r2SCAN meta-GGA predicts that a (100) thin film of RhNi₃ (t_film ≈ 8 Å, surface ∥ parent {0001}_hex, Fe replacing the outermost Ni) has a calculated E_gap of 0.00 eV. r²SCAN+rVV10 predicts that ThTe₂I₂ (space group No. 12) (absolute temperature 300 K) has a third- to second-order force ratio F_3/F_2 in percent at classical thermal displacements of 21, a % of heat-carrying phonon scattering from 4ph processes of 13 and a percentage contribution of tunneling to thermal conductivity of 7. r²SCAN+U predicts that the (111) surface of Ni2SiO4 (space group Fd-3m) (ending in half a plane of Ni over 4 O) has an outward relaxation of surface Ni atoms relative to the slab center of -0.43 Å. r2SCAN meta-GGA gives CsTa16C8P4Se8 (space group P-6m2) a volumetric mass density of 9.49 g/cm^3. r²SCAN+rVV10 predicts that cubic Pd₁₆S₇(110)/CrB-type tantalum monoboride (001) has a work of separation W_sep of 3.89 J m-2, a minimum interfacial distance of 2.07 Å and an interfacial contact potential of 1.27 eV. r²SCAN+rVV10 with HSE06 band edges predicts that Fm-3m SrF2(111) on P63mc CdS(10-10) has a valence-band offset (SrF₂ minus CdS) of -3.65 eV and a conduction-band offset (SrF₂ minus CdS) of 3.23 eV. r2SCAN meta-GGA predicts that Ca2Ni6P5 (space group Pmmn) has a K_0 of 106 GPa. r²SCAN+rVV10 gives the (11-20) face of AuCoO₂ (space group No. 166) (10.0 Å thick film) a vacuum work function of 4.95 eV. r2SCAN meta-GGA gives half-Heusler HfIrBi an average volume per atom of 22.0 A^3/atom. DFT (PBEsol) gives Hf₂TaInC (space group No. 123) an average volume per atom of 17.2 A^3/atom. HISS gives Ga₂Al₂PAs₃ (space group No. 156) a calculated E_gap of 2.14 eV. r²SCAN+rVV10 gives Cs₃CeSb₂Te₆ (space group No. 12) a total magnetic moment per atom of 0.00 μ_B/atom. r²SCAN + SOC predicts that hole carriers in CaCuAsO₄ (space group No. 74) has a 600 K Seebeck coefficient when doped to 1e+18 carriers per cubic centimeter of 682 μV/K, a 600 K Seebeck coefficient when doped to 1e+19 carriers per cubic centimeter of 484 μV/K, a 600 K Seebeck coefficient when doped to 1e+20 carriers per cubic centimeter of 290 μV/K and a 600 K Seebeck coefficient when doped to 1e+21 carriers per cubic centimeter of 116 μV/K. r2SCAN meta-GGA predicts that Pd₁₂PtCu₃ (space group No. 123) has an unscreened plasma frequency of 4.90 eV, a root-mean-square Fermi velocity of 3.43 ×10⁵ m/s, an interconnect figure of merit ρλ of 9.13 ×10⁻¹⁶ Ω m², a ħω_p,min of 4.36 eV, a largest intraband plasma frequency of 5.15 eV and a ρλ product along the best axis of 8.32 ×10⁻¹⁶ Ω m². r2SCAN meta-GGA gives Ta₂Ga₃ (space group No. 12) a C_abs/V of a small sphere in water (400–700 nm) of 11 μm²/μm³ and a C_abs/V of a small sphere in water (700–1350 nm) of 4.3 μm²/μm³. r2SCAN meta-GGA predicts that Li2HfZrIr2Ge2 (space group P-4m2) has an EFG V_zz (Li) of 0.00 ×10²¹ V/m², an EFG V_zz (Hf) of 0.84 ×10²¹ V/m², an EFG asymmetry (Hf) of 0.00, an unsigned quadrupole coupling constant (QCC) of Hf of 68.8 MHz, a highest pure quadrupole resonance frequency of hafnium of 14.8 MHz and an EFG V_zz (Zr) of -0.34 ×10²¹ V/m².